DFT-PBEsol run on Al3 Sr2 Zn1 (Cm) finished: longitudinal wave speed c_L in a polycrystal = 4.934 km/s, isotropic aggregate V_S = 2.991 km/s, Θ_D (elastic) = 341.9 K
a fit to the RPA's screening (on r²SCAN's bands) run on Al1 In1 Mg1 S4 (I-4) finished: inverse screening length = 1.21 Å⁻¹
DFT (r2SCAN) run on V2MnFe (P4/mmm) finished: average Bader volume per V atom = 11.4 Å^3, average Bader volume per Mn atom = 14.9 Å^3, average Bader volume per Fe atom = 15.2 Å^3
DFT (r2SCAN) run on Mg3SiO4F2 norbergite, calculated at 300 K finished: median mean free path of heat-carrying phonons = 37 nm, median speed of heat-carrying phonons = 4.4 km/s, τ_median of heat-conducting phonons = 7.4 ps